Calculated properties

ZrV2O7 (C2/c) | r2SCAN meta-GGA | volume of the conventional unit cell (40 atoms): 809.6 Å³ | volume per atom: 20.24 Å³
In2MnZr2S6 (C2/m) | MACE-MPA-0 (machine-learned potential) | volume of the conventional unit cell: 534.5 Å³ | number of formula units Z: 2
Ti2SiN (R-3m) | PET-MAD-S 1.6 (machine-learned potential) | volume of the conventional unit cell (hexagonal axes): 149.9 Å³ | number of atoms in the cell: 12
CdZnSe2 (Pmn2_1) | DFT (PBEsol) | volume of the conventional unit cell (8 atoms): 201.1 Å³
TaW2Mo2 (Fmm2) | EAM (force field) | volume of the conventional unit cell: 322.4 Å³ | number of formula units Z: 4
TiVO4 (I-4m2) | CHGNet 0.3.0 (machine-learned potential) | volume of the conventional unit cell: 139.8 Å³ | number of formula units Z: 2
MgI2 (R-3m) | PBEsol+D3(BJ) | volume of the conventional unit cell (hexagonal axes, 9 atoms): 282.9 Å³
Sr2LiAgIn4Sn2 (Amm2) | PET-OMat-S (machine-learned potential) | volume of the conventional unit cell (20 atoms): 550.6 Å³ | volume per atom: 27.53 Å³
MgTa5O12 (C2) | r2SCAN meta-GGA | volume of the conventional unit cell (36 atoms): 473.9 Å³
Ca2Pd2In (C2/c) | r2SCAN meta-GGA | volume of the conventional unit cell (20 atoms): 458.8 Å³
VNbO4 (I-4m2) | SevenNet-l3i5 (machine-learned potential) | volume of the conventional unit cell (12 atoms): 154.8 Å³
LuFeAl (Amm2) | DFT (PBE) | volume of the conventional unit cell: 413.8 Å³ | number of formula units Z: 8
ZrAuIn (F-43m) | GAM | volume of the conventional unit cell: 287.9 Å³ | number of formula units Z: 4
Rb3Au7 (Cmmm) | r2SCAN meta-GGA | volume of the conventional unit cell: 551.0 Å³ | number of atoms in the cell: 20
C15H7NO3S (P-1) | r2SCAN+rVV10 | volume of the conventional unit cell: 571.3 Å³ | number of formula units Z: 2
KIrTe2 (R-3m) | r2SCAN meta-GGA | volume of the conventional unit cell (hexagonal axes): 338.5 Å³ | number of atoms in the cell: 12
MgCd2PbSSe3 (Pm) | BEEF-vdW | volume of the conventional unit cell: 244.8 Å³ | number of formula units Z: 1 | volume per atom: 30.61 Å³
Li6Ba2Mg2Ti6O19 (R-3) | r2SCAN+U | volume of the conventional unit cell (hexagonal axes, 105 atoms): 1160 Å³
C7H6Cl4N2O2 (Cc) | DFT-LDA | volume of the conventional unit cell: 1008 Å³ | number of formula units Z: 4
PdSe5 (R-3) | HSE06 hybrid DFT | volume of the conventional unit cell (hexagonal axes, Z = 18): 3763 Å³
AgI3O8 (I-4) | r2SCAN+rVV10 | volume of the conventional unit cell (96 atoms): 1498 Å³ | volume per atom: 15.60 Å³
TiTa2Se4 (C2/m) | DFT (PBEsol) | volume of the conventional unit cell (Z = 2): 267.0 Å³
BaCa3Ge4O12 (Pm) | DFT (PBEsol) | volume of the conventional unit cell (20 atoms): 217.0 Å³
Ni2P2O7 (C2/m) | HSE06 hybrid DFT (remark: not the ground state) | volume of the conventional unit cell: 232.0 Å³ | number of atoms in the cell: 22